crystal, symmetry, functional, result
Co2FeGe, P4/mmm, DFT-r2SCAN, elastic constant (C11) 351 GPa; elastic constant (C12) 94.9 GPa; elastic constant (C13) 152 GPa; elastic constant (C33) 285 GPa; elastic constant (C44) 130 GPa; elastic constant (C66) 69.8 GPa
Ag5Ba2LaS6, C2/m, DFT-r2SCAN, elastic constant (C44) 16.0 GPa; elastic constant (C55) 22.0 GPa; elastic constant (C66) 28.6 GPa; elastic constant (C15) 7.6 GPa; elastic constant (C25) -1.9 GPa; elastic constant (C35) 11.9 GPa
Al2TeS4, I4/m, DFT-r2SCAN, elastic constant (C11) 53.9 GPa; elastic constant (C12) -13.3 GPa; elastic constant (C13) 11.9 GPa; elastic constant (C33) 103 GPa; elastic constant (C44) 20.0 GPa; elastic constant (C66) 16.6 GPa
Ge2Ti8V, C2/m, DFT-r2SCAN, elastic constant (C11) 166 GPa; elastic constant (C12) 106 GPa; elastic constant (C13) 52.8 GPa; elastic constant (C22) 151 GPa; elastic constant (C23) 91.3 GPa; elastic constant (C33) 203 GPa
C22H32N2O11, P1, r²SCAN+rVV10, elastic constant (C24) 0.3 GPa; elastic constant (C25) 1.0 GPa; elastic constant (C26) 1.7 GPa; elastic constant (C34) 0.0 GPa; elastic constant (C35) 0.8 GPa; elastic constant (C36) 0.3 GPa
C6H18Cl2MnN18O4, P3, r²SCAN+rVV10, elastic constant (C15) 0.2 GPa
Ge2Pt7Zn, I4/mmm, DFT-r2SCAN, elastic constant (C11) 277 GPa; elastic constant (C12) 187 GPa; elastic constant (C13) 182 GPa; elastic constant (C33) 241 GPa; elastic constant (C44) 63.8 GPa; elastic constant (C66) 97.2 GPa
La4Ni2Al5, P2/m, DFT-r2SCAN, elastic constant (C11) 88.9 GPa; elastic constant (C12) 54.8 GPa; elastic constant (C13) 44.1 GPa; elastic constant (C22) 57.5 GPa; elastic constant (C23) 53.0 GPa; elastic constant (C33) 92.7 GPa
C15H13N3, P-1, r²SCAN+rVV10, elastic constant (C11) 14.1 GPa; elastic constant (C12) 7.5 GPa; elastic constant (C13) 6.6 GPa; elastic constant (C22) 16.0 GPa; elastic constant (C23) 10.3 GPa; elastic constant (C33) 18.4 GPa
PbV2O6 (lead(II) metavanadate), C2/m, r²SCAN+rVV10, elastic constant (C11) 62.5 GPa; elastic constant (C12) 51.7 GPa; elastic constant (C13) 21.5 GPa; elastic constant (C22) 200 GPa; elastic constant (C23) 30.6 GPa; elastic constant (C33) 82.4 GPa
BGeLa2Pt6, I4mm, DFT-r2SCAN, elastic constant (C11) 209 GPa; elastic constant (C12) 116 GPa; elastic constant (C13) 125 GPa; elastic constant (C33) 234 GPa; elastic constant (C44) 54.3 GPa; elastic constant (C66) 49.9 GPa
Ga9O2S13Tl3, P-6, DFT-r2SCAN, elastic constant (C11) 60.9 GPa; elastic constant (C12) 31.6 GPa; elastic constant (C13) 19.5 GPa; elastic constant (C33) 84.0 GPa; elastic constant (C44) 16.6 GPa
Ba5Bi2O10, Cc, DFT-r2SCAN, elastic constant (C11) 80.1 GPa; elastic constant (C12) 32.7 GPa; elastic constant (C13) 38.7 GPa; elastic constant (C22) 86.8 GPa; elastic constant (C23) 40.4 GPa; elastic constant (C33) 160 GPa
CaP2Rh5, Immm, DFT-r2SCAN, elastic constant (C11) 250 GPa; elastic constant (C12) 120 GPa; elastic constant (C13) 130 GPa; elastic constant (C22) 341 GPa; elastic constant (C23) 160 GPa; elastic constant (C33) 229 GPa
Al8BaCu4, I4/mmm, DFT-r2SCAN, elastic constant (C11) 181 GPa; elastic constant (C12) 48.7 GPa; elastic constant (C13) 48.5 GPa; elastic constant (C33) 192 GPa; elastic constant (C44) 65.3 GPa; elastic constant (C66) 58.6 GPa
IrLa8Pd2, C2/m, DFT-r2SCAN, elastic constant (C44) 20.9 GPa; elastic constant (C55) 14.4 GPa; elastic constant (C66) 15.1 GPa; elastic constant (C15) -2.7 GPa; elastic constant (C25) -2.7 GPa; elastic constant (C35) 0.1 GPa
B4TbV, Pbam, DFT-r2SCAN, elastic constant (C11) 504 GPa; elastic constant (C12) 69.8 GPa; elastic constant (C13) 106 GPa; elastic constant (C22) 504 GPa; elastic constant (C23) 114 GPa; elastic constant (C33) 364 GPa
C2H6NI2, P-1, r²SCAN+rVV10, elastic constant (C11) 33.2 GPa; elastic constant (C12) 13.4 GPa; elastic constant (C13) 9.8 GPa; elastic constant (C22) 24.4 GPa; elastic constant (C23) 6.7 GPa; elastic constant (C33) 19.4 GPa
Ac2CN2S2, C2/m, DFT-r2SCAN, elastic constant (C11) 149 GPa; elastic constant (C12) 50.9 GPa; elastic constant (C13) 61.7 GPa; elastic constant (C22) 98.6 GPa; elastic constant (C23) 50.4 GPa; elastic constant (C33) 80.1 GPa
CdS2Zn, Cm, DFT-r2SCAN, elastic constant (C44) 30.2 GPa; elastic constant (C55) 26.3 GPa; elastic constant (C66) 17.8 GPa; elastic constant (C15) 3.1 GPa; elastic constant (C25) 7.9 GPa; elastic constant (C35) -11.7 GPa
Y3Te2Se, C2/m, r²SCAN+rVV10, elastic constant (C11) 111 GPa; elastic constant (C12) 42.5 GPa; elastic constant (C13) 58.4 GPa; elastic constant (C22) 112 GPa; elastic constant (C23) 57.8 GPa; elastic constant (C33) 99.3 GPa
Bi5Hg2In, Cm, r²SCAN+rVV10, elastic constant (C44) 5.9 GPa; elastic constant (C55) 7.8 GPa
Pd2AuAl, P4/mmm, DFT-r2SCAN, elastic constant (C11) 246 GPa; elastic constant (C12) 129 GPa; elastic constant (C13) 149 GPa; elastic constant (C33) 245 GPa; elastic constant (C44) 97.5 GPa; elastic constant (C66) 78.8 GPa
O20SnTi9, C2/m, DFT-r2SCAN, elastic constant (C44) 62.7 GPa; elastic constant (C55) 127 GPa; elastic constant (C66) 107 GPa; elastic constant (C15) 44.1 GPa; elastic constant (C25) 33.7 GPa; elastic constant (C35) 28.6 GPa